{"compound": "cubic CsBr (110)/rhombohedral RbLuSe2 (10-14) heterostructure", "method": "r2SCAN+rVV10 with HSE06 band edges", "E_v(CsBr) - E_v(RbLuSe2) [eV]": -1.87, "E_c(CsBr) - E_c(RbLuSe2) [eV]": 1.04}